At the HSE06 level, the (001) Ba1 Cd1 S2 surface (Pnma, No. 62) (terminated by S over Cd, from the bulk band edges) shows a surface electron affinity (EA) of 3.79 eV.
According to r2SCAN, Al1 Co1 Sc3 (C2/m, No. 12) has a principal EFG component V_zz at the Co site of 3.42 ×10²¹ V/m², an asymmetry parameter of the electric field gradient at Co of 0.77, a Co quadrupolar coupling magnitude of 34.7 MHz, a highest nuclear quadrupole resonance frequency of cobalt of 6.98 MHz, a principal EFG component V_zz at the Al site of 1.35 ×10²¹ V/m² and an asymmetry parameter of the electric field gradient at Al of 0.60.